{"formula": "GdMgAg", "sg": "P6̄2m, #189", "xc": "r2SCAN", "5d orbital population per Gd atom (occupied states)": 2.4, "EF-referenced center of mass of the occupied Gd 5d partial DOS [eV]": -1.60, "4f orbital population per Gd atom (occupied states)": 7.0, "EF-referenced center of mass of the occupied Gd 4f partial DOS [eV]": -5.86, "4d orbital population per Ag atom (occupied states)": 9.8, "EF-referenced center of mass of the occupied Ag 4d partial DOS [eV]": -5.31}
{"formula": "Cu₃SiO₄", "sg": "I4̄2m, #121", "xc": "r2SCAN", "3d orbital population per Cu atom (occupied states)": 9.6, "EF-referenced center of mass of the occupied Cu 3d partial DOS [eV]": -1.36, "3p orbital population per Si atom (occupied states)": 0.9, "EF-referenced center of mass of the occupied Si 3p partial DOS [eV]": -6.90, "2p orbital population per O atom (occupied states)": 5.2, "EF-referenced center of mass of the occupied O 2p partial DOS [eV]": -5.73}
{"formula": "Sc3Cu2Al4", "sg": "C2/m", "xc": "r2SCAN", "3d orbital population per Sc atom (occupied states)": 1.9, "EF-referenced center of mass of the occupied Sc 3d partial DOS [eV]": -1.78, "3d orbital population per Cu atom (occupied states)": 9.7, "EF-referenced center of mass of the occupied Cu 3d partial DOS [eV]": -3.36, "3p orbital population per Al atom (occupied states)": 2.6, "EF-referenced center of mass of the occupied Al 3p partial DOS [eV]": -2.69}
{"formula": "Fe2Rh4ZnGa", "sg": "P4/mmm", "xc": "r2SCAN", "3d orbital population per Fe atom (occupied states)": 6.4, "EF-referenced center of mass of the occupied Fe 3d partial DOS [eV]": -3.94, "4d orbital population per Rh atom (occupied states)": 8.5, "EF-referenced center of mass of the occupied Rh 4d partial DOS [eV]": -2.86, "3d orbital population per Zn atom (occupied states)": 10, "EF-referenced center of mass of the occupied Zn 3d partial DOS [eV]": -7.15}